First-principles data

[PET-OMat-S+D3(BJ) (machine-learned potential)] KLi2P (Fm-3m): lowest ω_opt(Γ) (< 0 if imaginary) = 187.5 cm^-1
[hybrid DFT (HSE06)] nickel orthogermanate (Fd-3m), (001) plane strained biaxially by +1%: lowest ω_opt(Γ) (< 0 if imaginary) = 158.9 cm^-1
[DFT-PBEsol] ordered BaMg1.5Zn0.5 (R-3m): lowest ω_opt(Γ) (< 0 if imaginary) = 65.02 cm^-1
[DFT (r2SCAN)] TeO2 (Fdd2), at 10 GPa: lowest ω_opt(Γ) (< 0 if imaginary) = 156.7 cm^-1